Compound	Space group	System	Functional	Result	expt.
tetragonal Ni₂Cu₂Al₃	I4mm, No. 107	+2.4% (001) biaxial strain	DFT-r2SCAN	lattice constant a 2.990 Å; lattice constant c 19.20 Å; density 6.296 g/cm³; mean distance to the nearest neighbour 2.491 Å; shortest distance from Al to its first shell of neighbours 2.436 Å; longest distance from Al to its first shell of neighbours 2.990 Å	-
NaCl-type potassium iodide	-	-	BEEF-vdW	lattice constant a 7.243 Å	a = 7.066 Å (starting material, X-ray diffraction)